First-principles data

[DFT (r2SCAN)] W₅Al [Cmmm, orthorhombic]: volumetric mass density = 16.68 g/cc, formation energy with respect to competing phases = 96 meV per atom, energy of cohesion = 7.20 eV/atom, total DOS at the Fermi energy = 0.42 per eV per atom
[r2SCAN+U] U₃O₇F [Amm2, orthorhombic]: volumetric mass density = 8.16 g/cc, formation energy with respect to competing phases = -10 meV per atom
[r2SCAN+D4] Bi3Sb [R-3m]: volumetric mass density = 8.88 g/cc, formation energy with respect to competing phases = 9 meV per atom, total DOS at the Fermi energy = 0.08 per eV per atom
[DFT (r2SCAN)] palladium ditelluride [R3̄m, rhombohedral]: volumetric mass density = 7.64 g/cc, formation energy with respect to competing phases = 21 meV per atom, energy of cohesion = 3.19 eV/atom, total DOS at the Fermi energy = 0.42 per eV per atom; vs experimental value: PdTe2 (Cd(OH)2 (C6) type, P-3m1): density = 8.3 g/cm³ (single crystal, X-ray density)
[r2SCAN+rVV10] MgAl₃NOF₁₂ [P1, triclinic]: volumetric mass density = 3.02 g/cc, formation energy with respect to competing phases = -12 meV per atom, energy of cohesion = 5.09 eV/atom